Q: What does r²SCAN give for BiCaO3 [P21/c, no. 14]?
A: The cell volume (Z = 4) is 287.3 Å³.

Task: estimate the SevenNet-l3i5+D3(BJ) (machine-learned potential) result for FLaO3Se [P21/m, no. 11].
Answer: cell volume (12 atoms) 230.7 Å³ and volume per atom 19.22 Å³

Task: estimate the r²SCAN+rVV10 result for NbS2Te2W [P-6m2, no. 187].
Answer: cell volume 134.1 Å³ and number of atoms in the cell 6

Q: What does MACE-MPA-0 (machine-learned potential) give for O6Pb2SiZr [P4mm, no. 99]?
A: The cell volume (Z = 1) is 130.1 Å³.

Q: What does r²SCAN give for Sn2MnTe2F2 [P-4m2]?
A: The cell volume is 164.8 Å³, the number of atoms in the cell is 7 and the volume per atom is 23.54 Å³.

Q: What does r²SCAN give for CaUO4 [R-3m]?
A: The cell volume (hexagonal axes) is 229.4 Å³, the number of formula units Z is 3 and the volume per atom is 12.75 Å³.

Q: What does GGA-PBE give for 4H-germanium?
A: The cell volume is 191.6 Å³, the number of atoms in the cell is 8 and the volume per atom is 23.96 Å³.

Task: estimate the PBE0 result for Mg2ZnTeO6 [P1].
Answer: cell volume (Z = 2) 221.8 Å³

Task: estimate the HSE result for BaNi2Si4SrZn2 [C222, no. 21].
Answer: cell volume 364.2 Å³ and number of formula units Z 2

Q: What does MACE-MPA-0 (machine-learned potential) give for Fe7W [Im-3m]?
A: The cell volume (16 atoms) is 193.9 Å³.

Task: estimate the r²SCAN+rVV10 result for C5H6F6O2 [P1, no. 1].
Answer: cell volume (Z = 2) 343.1 Å³ and volume per atom 9.030 Å³

Task: estimate the HSE result for BiGeIn [Cm, no. 8].
Answer: cell volume (Z = 4) 316.0 Å³